| Formula | System | Method | Bilayer binding energy [J m-2] |
|---|---|---|---|
| Po3Bi2 | two-dimensional structure, bilayer, parallel stacking, Po over Po | r²SCAN+D3(BJ) | 0.230 |
| ordered In0.5Ga0.5Se | two-dimensional structure, 180°-twisted bilayer with Se in the hollow position | MACE-MPA-0+D3(BJ) (machine-learned potential) | 0.303 |